DFT results

## BaPdIn<sub>4</sub> (#51)
r²SCAN results
unscreened plasma energy of free electrons: 4.09 eV
least unscreened plasma energy over polarisations: 3.66 eV
lowest plasmon: 10.89 eV
plasmonic quality −ε1/ε2 at 633 nm: 0.32
sunlight absorbed by an opaque piece: 35 %
daylight through a 10 nm film: 18 %

## BaAuZn2Ga (I4mm)
r²SCAN results
unscreened plasma energy of free electrons: 4.18 eV
least unscreened plasma energy over polarisations: 4.09 eV
lowest plasmon: 10.31 eV
plasmonic quality −ε1/ε2 at 633 nm: 0.27
sunlight absorbed by an opaque piece: 36 %
daylight through a 10 nm film: 21 %

## Sr<sub>2</sub>RhPt<sub>3</sub>In<sub>4</sub> (#115)
r²SCAN results
unscreened plasma energy of free electrons: 3.95 eV
least unscreened plasma energy over polarisations: 3.49 eV
lowest plasmon: 11.37 eV
plasmonic quality −ε1/ε2 at 633 nm: 0.61
sunlight absorbed by an opaque piece: 35 %
daylight through a 10 nm film: 34 %

## HfTiCSb (P-3m1)
r²SCAN results
unscreened plasma energy of free electrons: 4.59 eV
least unscreened plasma energy over polarisations: 3.42 eV
lowest plasmon: 19.26 eV
plasmonic quality −ε1/ε2 at 633 nm: 0.13
sunlight absorbed by an opaque piece: 42 %
daylight through a 10 nm film: 29 %

## NbAg<sub>4</sub>Zn<sub>5</sub> (#123)
r²SCAN results
unscreened plasma energy of free electrons: 6.58 eV
least unscreened plasma energy over polarisations: 5.55 eV
lowest plasmon: 11.76 eV
plasmonic quality −ε1/ε2 at 633 nm: 0.45
sunlight absorbed by an opaque piece: 27 %
daylight through a 10 nm film: 23 %

## La<sub>3</sub>Ni<sub>2</sub>PdSn<sub>3</sub> (#189)
r²SCAN results
unscreened plasma energy of free electrons: 2.07 eV
least unscreened plasma energy over polarisations: 1.62 eV
lowest plasmon: 13.33 eV
sunlight absorbed by an opaque piece: 45 %
daylight through a 10 nm film: 21 %
width of hyperbolic range: 0.00 eV

## LaYAg<sub>2</sub>Sn<sub>2</sub> (#156)
r²SCAN results
unscreened plasma energy of free electrons: 1.51 eV
least unscreened plasma energy over polarisations: 1.00 eV
lowest plasmon: 12.36 eV
sunlight absorbed by an opaque piece: 48 %
daylight through a 10 nm film: 23 %
width of hyperbolic range: 0.00 eV

## Co<sub>4</sub>Ni<sub>3</sub> (#71)
r²SCAN results
unscreened plasma energy of free electrons: 6.97 eV
least unscreened plasma energy over polarisations: 6.52 eV
lowest plasmon: 11.99 eV
plasmonic quality −ε1/ε2 at 633 nm: 0.40
sunlight absorbed by an opaque piece: 29 %
daylight through a 10 nm film: 19 %

## La<sub>6</sub>As<sub>2</sub>TeSe<sub>3</sub> (#12)
r2SCAN+rVV10 results
unscreened plasma energy of free electrons: 3.57 eV
least unscreened plasma energy over polarisations: 3.21 eV
lowest plasmon: 1.62 eV
width of clear window above plasmon: 0.00 eV
sunlight absorbed by an opaque piece: 56 %
daylight through a 10 nm film: 72 %

## CaGa<sub>8</sub> (#139)
r²SCAN results
unscreened plasma energy of free electrons: 6.54 eV
least unscreened plasma energy over polarisations: 5.91 eV
lowest plasmon: 13.28 eV
plasmonic quality −ε1/ε2 at 633 nm: 1.1
sunlight absorbed by an opaque piece: 18 %
daylight through a 10 nm film: 8 %

## Ba2Pd3InSb4 (P-4m2)
r2SCAN+rVV10 results
unscreened plasma energy of free electrons: 3.02 eV
least unscreened plasma energy over polarisations: 1.78 eV
lowest plasmon: 11.90 eV
sunlight absorbed by an opaque piece: 48 %
daylight through a 10 nm film: 37 %
width of hyperbolic range: 0.00 eV

## Ca<sub>2</sub>InN (#63)
r²SCAN results
unscreened plasma energy of free electrons: 2.81 eV
least unscreened plasma energy over polarisations: 0.53 eV
lowest plasmon: 11.10 eV
sunlight absorbed by an opaque piece: 52 %
daylight through a 10 nm film: 41 %
width of hyperbolic range: 1.15 eV

## Ti5Si2As2 (Cmce)
r²SCAN results
unscreened plasma energy of free electrons: 1.92 eV
least unscreened plasma energy over polarisations: 1.58 eV
lowest plasmon: 19.36 eV
sunlight absorbed by an opaque piece: 47 %
daylight through a 10 nm film: 32 %
width of hyperbolic range: 0.00 eV

## PdAl<sub>4</sub>Si (#141)
r²SCAN results
unscreened plasma energy of free electrons: 3.96 eV
lowest plasmon: 16.38 eV
sunlight absorbed by an opaque piece: 41 %
daylight through a 10 nm film: 10 %
width of hyperbolic range: 0.00 eV
mean interband ε2 from 800 to 2500 nm: 24

## Ta<sub>3</sub>NiB<sub>7</sub> (#63)
r²SCAN results
unscreened plasma energy of free electrons: 3.99 eV
least unscreened plasma energy over polarisations: 3.65 eV
lowest plasmon: 23.76 eV
sunlight absorbed by an opaque piece: 40 %
daylight through a 10 nm film: 18 %
width of hyperbolic range: 0.00 eV

## thorium monoarsenide (ThAs) (#225)
r2SCAN+rVV10 results
unscreened plasma energy of free electrons: 5.39 eV
lowest plasmon: 12.41 eV
sunlight absorbed by an opaque piece: 52 %
daylight through a 10 nm film: 66 %
mean interband ε2 from 800 to 2500 nm: 6.0

## La4IrSe3 (Cmmm)
r2SCAN+rVV10 results
unscreened plasma energy of free electrons: 2.35 eV
least unscreened plasma energy over polarisations: 2.10 eV
lowest plasmon: 11.43 eV
sunlight absorbed by an opaque piece: 65 %
daylight through a 10 nm film: 65 %
width of hyperbolic range: 0.00 eV

## Li<sub>3</sub>CaZn<sub>8</sub> (#156)
r²SCAN results
unscreened plasma energy of free electrons: 4.33 eV
least unscreened plasma energy over polarisations: 4.15 eV
lowest plasmon: 11.85 eV
plasmonic quality −ε1/ε2 at 633 nm: 0.77
sunlight absorbed by an opaque piece: 26 %
daylight through a 10 nm film: 21 %

## Hf2CS (R3m)
r²SCAN results
unscreened plasma energy of free electrons: 1.65 eV
least unscreened plasma energy over polarisations: 1.31 eV
lowest plasmon: 21.54 eV
sunlight absorbed by an opaque piece: 51 %
daylight through a 10 nm film: 36 %
width of hyperbolic range: 0.00 eV

## HfZr<sub>2</sub>Zn (#123)
r²SCAN results
unscreened plasma energy of free electrons: 4.22 eV
least unscreened plasma energy over polarisations: 3.23 eV
lowest plasmon: 16.20 eV
plasmonic quality −ε1/ε2 at 633 nm: 0.34
sunlight absorbed by an opaque piece: 41 %
daylight through a 10 nm film: 26 %

## MgAl (Pmma)
r²SCAN results
unscreened plasma energy of free electrons: 8.74 eV
least unscreened plasma energy over polarisations: 8.33 eV
lowest plasmon: 13.43 eV
plasmonic quality −ε1/ε2 at 633 nm: 1.6
sunlight absorbed by an opaque piece: 15 %
daylight through a 10 nm film: 12 %

## AgPd<sub>4</sub>Te<sub>8</sub> (#216)
r2SCAN+rVV10 results
unscreened plasma energy of free electrons: 2.88 eV
lowest plasmon: 16.40 eV
plasmonic quality −ε1/ε2 at 633 nm: 0.02
sunlight absorbed by an opaque piece: 45 %
daylight through a 10 nm film: 29 %
mean interband ε2 from 800 to 2500 nm: 28

## La3Mg2Ag (P4/mmm)
r²SCAN results
unscreened plasma energy of free electrons: 3.26 eV
least unscreened plasma energy over polarisations: 2.99 eV
lowest plasmon: 4.91 eV
width of clear window above plasmon: 0.00 eV
plasmonic quality −ε1/ε2 at 633 nm: 0.46
sunlight absorbed by an opaque piece: 40 %

## CrNiRhIr (#25)
r²SCAN results
unscreened plasma energy of free electrons: 5.98 eV
least unscreened plasma energy over polarisations: 5.51 eV
lowest plasmon: 23.54 eV
plasmonic quality −ε1/ε2 at 633 nm: 0.27
sunlight absorbed by an opaque piece: 29 %
daylight through a 10 nm film: 12 %